DFT results

r2SCAN meta-GGA predicts that tetragonal La-In-Ga compound La5InGa4 in P4/mmm has an electron occupation of the 5d subshell per lanthanum atom of 2.2, an EF-referenced center of mass of the occupied La 5d partial DOS of -1.89 eV, an electron occupation of the 4f subshell per lanthanum atom of 0.2, an EF-referenced center of mass of the occupied La 4f partial DOS of -1.00 eV, an electron occupation of the 5s subshell per indium atom of 1.2 and an EF-referenced center of mass of the occupied In 5s partial DOS of -5.30 eV.
r2SCAN+rVV10 predicts that triclinic zinc indium tin chloride (ZnIn2SnCl6) in P1 has an electron occupation of the 3d subshell per zinc atom of 10, an occupied Zn 3d band center relative to the valence band maximum of -6.42 eV, an electron occupation of the 5s subshell per indium atom of 1.8, an occupied In 5s band center relative to the valence band maximum of -2.24 eV, an electron occupation of the 5p subshell per indium atom of 0.9 and an electron occupation of the 5s subshell per tin atom of 1.8.
r2SCAN meta-GGA predicts that tetragonal palladium gold telluride (Pd7AuTe2) in I4/mmm has an electron occupation of the 4d subshell per palladium atom of 9.3, an EF-referenced center of mass of the occupied Pd 4d partial DOS of -2.77 eV, an electron occupation of the 5d subshell per gold atom of 9.7, an EF-referenced center of mass of the occupied Au 5d partial DOS of -3.82 eV, an electron occupation of the 5s subshell per tellurium atom of 1.7 and an EF-referenced center of mass of the occupied Te 5s partial DOS of -12.76 eV.
r2SCAN meta-GGA predicts that orthorhombic GaIn2Ir2NiTi3 in Amm2 has an electron occupation of the 5s subshell per indium atom of 1.1, an EF-referenced center of mass of the occupied In 5s partial DOS of -6.57 eV, an electron occupation of the 5p subshell per indium atom of 2.5, an EF-referenced center of mass of the occupied In 5p partial DOS of -3.45 eV, an electron occupation of the 4s subshell per gallium atom of 1.2 and an EF-referenced center of mass of the occupied Ga 4s partial DOS of -7.34 eV.
r2SCAN meta-GGA predicts that orthorhombic Y-Pd-Ga compound Y5PdGa2 in Pbam has an electron occupation of the 4p subshell per gallium atom of 2.6 and an EF-referenced center of mass of the occupied Ga 4p partial DOS of -1.42 eV.
r2SCAN meta-GGA predicts that ScZrNS in R3m has an electron occupation of the 3p subshell per sulfur atom of 4.7 and an EF-referenced center of mass of the occupied S 3p partial DOS of -5.15 eV.
r2SCAN+rVV10 gives C5H7NO5S in P21/c an electron occupation of the 2p subshell per carbon atom of 2.7, an occupied C 2p band center relative to the valence band maximum of -4.84 eV, an electron occupation of the 1s subshell per hydrogen atom of 0.7, an occupied H 1s band center relative to the valence band maximum of -5.04 eV, an electron occupation of the 2p subshell per oxygen atom of 4.6 and an occupied O 2p band center relative to the valence band maximum of -3.49 eV.
r2SCAN meta-GGA gives orthorhombic sodium copper hafnium selenide (NaCuHfSe3) in Pnma an electron occupation of the 3d subshell per copper atom of 9.7, an occupied Cu 3d band center relative to the valence band maximum of -2.51 eV, an electron occupation of the 5d subshell per hafnium atom of 2.7, an electron occupation of the 4p subshell per selenium atom of 4.8 and an occupied Se 4p band center relative to the valence band maximum of -3.31 eV.
r2SCAN meta-GGA gives orthorhombic nickel palladium telluride (NiPd14Te) in Amm2 an electron occupation of the 5p subshell per tellurium atom of 3.7 and an EF-referenced center of mass of the occupied Te 5p partial DOS of -5.81 eV.
r2SCAN meta-GGA predicts that monoclinic Sc-Hf-Zr compound Sc8HfZr2 in C2/m has an electron occupation of the 3d subshell per scandium atom of 1.8, an EF-referenced center of mass of the occupied Sc 3d partial DOS of -0.93 eV, an electron occupation of the 5d subshell per hafnium atom of 3.2, an EF-referenced center of mass of the occupied Hf 5d partial DOS of -1.12 eV, an electron occupation of the 4d subshell per zirconium atom of 3.3 and an EF-referenced center of mass of the occupied Zr 4d partial DOS of -1.05 eV.
r2SCAN meta-GGA predicts that monoclinic Ca-La-Ni-Ga compound Ca2LaNi4Ga2 in C2/m has an electron occupation of the 5d subshell per lanthanum atom of 2.2, an EF-referenced center of mass of the occupied La 5d partial DOS of -2.47 eV, an electron occupation of the 4f subshell per lanthanum atom of 0.2, an EF-referenced center of mass of the occupied La 4f partial DOS of -1.72 eV, an electron occupation of the 3d subshell per nickel atom of 8.9 and an EF-referenced center of mass of the occupied Ni 3d partial DOS of -1.76 eV.
r2SCAN meta-GGA gives tetragonal Mo-Pd-Au compound MoPdAu in I4mm an electron occupation of the 4d subshell per molybdenum atom of 5.2, an EF-referenced center of mass of the occupied Mo 4d partial DOS of -2.62 eV, an electron occupation of the 4d subshell per palladium atom of 9.2, an EF-referenced center of mass of the occupied Pd 4d partial DOS of -3.38 eV, an electron occupation of the 5d subshell per gold atom of 9.6 and an EF-referenced center of mass of the occupied Au 5d partial DOS of -5.02 eV.
r2SCAN meta-GGA predicts that orthorhombic GePt2Si in Pmc21 has an electron occupation of the 5d subshell per platinum atom of 8.9, an EF-referenced center of mass of the occupied Pt 5d partial DOS of -4.75 eV, an electron occupation of the 4s subshell per germanium atom of 1.5, an EF-referenced center of mass of the occupied Ge 4s partial DOS of -9.76 eV, an electron occupation of the 4p subshell per germanium atom of 2.7 and an EF-referenced center of mass of the occupied Ge 4p partial DOS of -5.04 eV.
r2SCAN meta-GGA predicts that orthorhombic B2La3N4 in Immm has an electron occupation of the 2p subshell per nitrogen atom of 3.9 and an EF-referenced center of mass of the occupied N 2p partial DOS of -3.54 eV.
r2SCAN meta-GGA predicts that rhombohedral indium ruthenium fluoride (InRuF6) in R-3 has an electron occupation of the 5s subshell per indium atom of 0.4, an occupied In 5s band center relative to the valence band maximum of -8.06 eV, an electron occupation of the 5p subshell per indium atom of 0.5, an occupied In 5p band center relative to the valence band maximum of -6.54 eV, an electron occupation of the 4d subshell per ruthenium atom of 6.0 and an occupied Ru 4d band center relative to the valence band maximum of -2.27 eV.
r2SCAN meta-GGA predicts that orthorhombic Ba-Pt-Au compound Ba4Pt3Au in Pmm2 has an electron occupation of the 5p subshell per barium atom of 6.0, an EF-referenced center of mass of the occupied Ba 5p partial DOS of -13.87 eV, an electron occupation of the 5d subshell per platinum atom of 9.5, an EF-referenced center of mass of the occupied Pt 5d partial DOS of -2.51 eV, an electron occupation of the 5d subshell per gold atom of 9.8 and an EF-referenced center of mass of the occupied Au 5d partial DOS of -4.83 eV.
r2SCAN meta-GGA predicts that orthorhombic strontium nickel copper germanide (Sr2NiCuGe4) in Amm2 has an electron occupation of the 3d subshell per nickel atom of 8.9, an EF-referenced center of mass of the occupied Ni 3d partial DOS of -1.94 eV, an electron occupation of the 3d subshell per copper atom of 9.7, an EF-referenced center of mass of the occupied Cu 3d partial DOS of -3.38 eV, an electron occupation of the 4s subshell per germanium atom of 1.6 and an EF-referenced center of mass of the occupied Ge 4s partial DOS of -8.50 eV.
r2SCAN meta-GGA predicts that Ba2Zn3Ga in Fmmm has an electron occupation of the 5p subshell per barium atom of 6.0, an EF-referenced center of mass of the occupied Ba 5p partial DOS of -13.89 eV, an electron occupation of the 3d subshell per zinc atom of 10, an EF-referenced center of mass of the occupied Zn 3d partial DOS of -7.35 eV, an electron occupation of the 4s subshell per gallium atom of 1.7 and an EF-referenced center of mass of the occupied Ga 4s partial DOS of -5.78 eV.
r2SCAN+rVV10 predicts that trigonal potassium silver titanium bromide (KAgTiBr6) in P-31c has an electron occupation of the 3p subshell per potassium atom of 6.0, an occupied K 3p band center relative to the valence band maximum of -12.65 eV, an electron occupation of the 4d subshell per silver atom of 9.9, an occupied Ag 4d band center relative to the valence band maximum of -1.95 eV, an electron occupation of the 3d subshell per titanium atom of 2.5 and an electron occupation of the 4p subshell per bromine atom of 5.4.
r2SCAN+rVV10 predicts that monoclinic C14H10O6S in P21/m has an electron occupation of the 3p subshell per sulfur atom of 1.8 and an occupied S 3p band center relative to the valence band maximum of -6.54 eV.
r2SCAN meta-GGA gives orthorhombic Y-Mg-Ir compound YMg5Ir2 in Immm an electron occupation of the 4d subshell per yttrium atom of 2.1, an EF-referenced center of mass of the occupied Y 4d partial DOS of -2.25 eV, an electron occupation of the 5d subshell per iridium atom of 8.7 and an EF-referenced center of mass of the occupied Ir 5d partial DOS of -2.38 eV.
r2SCAN meta-GGA predicts that tetragonal Rh-Pt-Ga compound RhPtGa4 in I41/amd has an electron occupation of the 4p subshell per gallium atom of 1.9 and an EF-referenced center of mass of the occupied Ga 4p partial DOS of -3.91 eV.
r2SCAN meta-GGA gives orthorhombic AlCuGa2Ir2Ti3 in Amm2 an electron occupation of the 4s subshell per gallium atom of 1.2, an EF-referenced center of mass of the occupied Ga 4s partial DOS of -7.32 eV, an electron occupation of the 4p subshell per gallium atom of 2.6, an EF-referenced center of mass of the occupied Ga 4p partial DOS of -3.64 eV, an electron occupation of the 3p subshell per aluminum atom of 2.5 and an EF-referenced center of mass of the occupied Al 3p partial DOS of -3.67 eV.
r2SCAN+rVV10 gives rhombohedral AsISrZn in R-3m an electron occupation of the 3d subshell per zinc atom of 10, an occupied Zn 3d band center relative to the valence band maximum of -6.94 eV, an electron occupation of the 4s subshell per arsenic atom of 1.8, an occupied As 4s band center relative to the valence band maximum of -10.49 eV, an electron occupation of the 4p subshell per arsenic atom of 4.8 and an occupied As 4p band center relative to the valence band maximum of -2.21 eV.